| Crystal | Space group | Functional | Result |
|---|---|---|---|
| MnFeF<sub>4</sub> | P-4m2, #115 | r²SCAN+U | conventional cell volume (6 atoms) 68.04 Å³ |
| HgTh2N2Te2 | P-4m2 | HSE06 | unit cell volume (Z = 2) 348.7 Å³; volume per atom 24.91 Å³ |
| AlB5N3Sb3 | C2 | PET-MAD-S 1.6+D3(BJ) (machine-learned potential) | cell volume (Z = 2) 438.9 Å³ |
| AgCu<sub>2</sub>Al | I-4m2, #119 | PBEsol | cell volume V (8 atoms) 107.3 Å³ |
| CsTa3O6(SeO3)2 | P-3m1 | r2SCAN | unit cell volume (18 atoms) 284.4 Å³; volume per atom 15.80 Å³ |
| ordered Sb<sub>2</sub>Se<sub>0.5</sub>Te<sub>2.5</sub> | C2/m, #12 | LDA | unit cell volume (20 atoms) 609.1 Å³ |
| Ba2CaTi3O9 | P-3m1 | r²SCAN+rVV10 | unit cell volume 183.2 Å³; number of formula units Z 1 |
| Hg3ZnTe4 | P-43m | r²SCAN+rVV10 | unit cell volume 263.6 Å³; number of formula units Z 1 |